{"compound": "tetragonal thallium silver sulfide TlAgS", "space_group": "P4/nmm", "method": "r²SCAN+rVV10", "unit cell volume [Å³]": 138.7, "number of formula units Z": 2}
{"compound": "tetragonal zirconium silicide Zr₃Si", "space_group": "P4₂/n", "method": "DFT (r2SCAN)", "unit cell volume [Å³]": 661.7, "number of formula units Z": 8}
{"compound": "tetragonal Y₂ZrIr₃ intermetallic", "space_group": "P4/mmm", "method": "PET-MAD-S 1.6 (machine-learned potential)", "unit cell volume (6 atoms) [Å³]": 116.3}
{"compound": "hexagonal cerium copper germanide CeCuGe", "space_group": "P6₃/mmc", "method": "DFT (r2SCAN)", "unit cell volume [Å³]": 127.0, "number of atoms in the cell": 6}
{"compound": "monoclinic GaAlB₂N₄", "space_group": "Pm", "method": "SevenNet-0 (machine-learned potential)", "unit cell volume [Å³]": 67.10, "number of formula units Z": 1}
{"compound": "half-Heusler TiNiSb", "method": "DFT (r2SCAN)", "unit-cell volume (Z = 4) [Å³]": 207.1}
{"compound": "tetragonal NiRu intermetallic", "space_group": "P4/mmm", "method": "DFT-LDA", "volume of the conventional unit cell (Z = 1) [Å³]": 23.32}
{"compound": "B2 ScZn", "space_group": "Pm-3m", "method": "rev-vdW-DF2", "unit-cell volume [Å³]": 37.01, "number of atoms in the cell": 2}
{"compound": "rhombohedral Pa₂GeS", "space_group": "R3̄m", "method": "DFT (r2SCAN)", "volume of the unit cell (hexagonal axes, Z = 3) [Å³]": 274.0}
{"compound": "CaCdGeSe3", "space_group": "P-6", "method": "DFT (PBE)", "unit cell volume (Z = 1) [Å³]": 162.8}
{"compound": "hexagonal calcium beryllium phosphide CaBeP", "space_group": "P6₃/mmc", "method": "DFT (r2SCAN)", "unit cell volume [Å³]": 101.9, "number of atoms in the cell": 6, "volume per atom [Å³]": 16.98}
{"compound": "Na2Se", "space_group": "Pn-3m", "method": "hybrid DFT (HSE06)", "unit cell volume (Z = 2) [Å³]": 244.8}
{"compound": "orthorhombic RbK₃O(NO₂)₂", "space_group": "Immm", "method": "DFT (r2SCAN)", "unit cell volume (Z = 2) [Å³]": 440.9}
{"compound": "Os2As3P", "space_group": "Pm", "method": "DFT (r2SCAN)", "unit cell volume (6 atoms) [Å³]": 98.88}
{"compound": "tetragonal rubidium sodium tantalum selenide RbNa₂TaSe₄", "space_group": "I4̄2m", "method": "r²SCAN+D3(BJ)", "unit cell volume (16 atoms) [Å³]": 493.5}
{"compound": "Ga4SnSb2Te", "space_group": "I-4", "method": "r²SCAN+rVV10", "unit-cell volume [Å³]": 463.4, "number of formula units Z": 2}